DFT results

| compound | space group | case | functional | result |
|---|---|---|---|---|
| K2Ce(NO3)6 | P21/c | - | r²SCAN | shear modulus 9.2 GPa; Young's modulus 23.9 GPa; Poisson ratio 0.31; density 2.78 g/cm³; hydrostatic bulk modulus 20.4 GPa; universal anisotropy index 0.84 |
| Ag4 Ca5 Zn1(101) slab | P4/mmm | 10.7 Å thick layer | GGA-PBEsol | surface energy 0.9 J/m2 |
| Pt2 S1 Se5 V1 | P3m1 | - | LDA | density of states within about 0.2 eV of the Fermi level 0.433 states/eV per atom; spin polarisation near the Fermi level 66.80 %; largest spin moment on one atom 1.356 μB |
| Ga1 Ge2 Sb1 | I-42d | neutral Li_i, 32-atom supercell, referenced to the pure elements | GGA-PBEsol | formation energy -0.2 eV |
| Bi1 S2 Sb1 Te1 | P2/m | - | optB86b-vdW | mean electron effective mass 0.20 m_e |
| Ag1 Ca2 Fe1 O3 Se1 | P4/nmm | - | r²SCAN | energy above hull 26 meV/atom; cohesive energy 4.90 eV/atom; density 5.12 g/cm³ |
| gallium monoarsenide | - | (Cu_Ga–Li_i) defect complex | r²SCAN | transition level above valence band (0/-1) 0.13 eV |
| AgCd2GaSe2S2 | Cm | (010) surface, ending in AgCd2GaSe2S2 over AgCd2GaSe2S2 | r²SCAN+rVV10 | computed gap at face 0.40 eV |